We ran r2SCAN on monoclinic In$_{2}$Nb$_{5}$ in #12 and found that its magnetic moment per atom is 0.00 Bohr magnetons per atom.

We ran r2SCAN on orthorhombic NiPTi in #62 and found that its density of states at the Fermi level is 0.62 per eV per atom.

We ran r2SCANh on wolframite InTaO4 in P2/c and found that its isotropic shear modulus is 79.0 GPa, its orientation-averaged Young's modulus is 209 GPa, its orientation-averaged Poisson's ratio is 0.323, its c$_{11}$ is 284 GPa, its c$_{12}$ is 163 GPa and its c$_{13}$ is 163 GPa.

When tetragonal Cl$_{2}$O$_{3}$SiSr$_{2}$ in #87 is calculated with r2SCAN, the single-crystal elastic constant C11 is 126 GPa, the single-crystal elastic constant C12 is 47.5 GPa, the single-crystal elastic constant C13 is 31.9 GPa, the single-crystal elastic constant C33 is 96.8 GPa, the single-crystal elastic constant C44 is 17.6 GPa and the single-crystal elastic constant C66 is 23.7 GPa.

We ran PBEsol on tetragonal HHg$_{2}$Rh$_{4}$Sc$_{3}$ in #139 and found that its bulk modulus B$_{0}$ is 124 GPa.

When a (0001) slab of rhombohedral Al$_{6}$C$_{3}$N$_{2}$ in #166 is calculated with r2SCAN, the surface ionization potential is 4.82 eV.

When La2Pd21Si6 in Fm-3m is calculated with r2SCAN, the ε′(633 nm) is -3.2 and the imaginary permittivity ε″ at 633 nm is 24.

When tetragonal O$_{2}$TeY$_{2}$ in #139 (-0.8% axial strain in the [100] direction) is calculated with SevenNet-l3i5 (machine-learned potential), the energy difference ΔE with respect to the unstrained lattice is 0.521 meV/atom and the stress along the uniaxial loading direction (positive for tension) is -1.054 GPa.